Simulation summary

Formula, Space group, Case, Functional, Calculated largest eigenvalue gap in the neighborhood of the Fermi level [eV], Calculated energy gap between occupied and unoccupied states [eV]
cesium calcium iodide (Cs2CaI4), I4/mmm, "Br replacing I (Br_I) (2-fold site), 1 in 20", DD-r²SCANH, 6.302, 6.302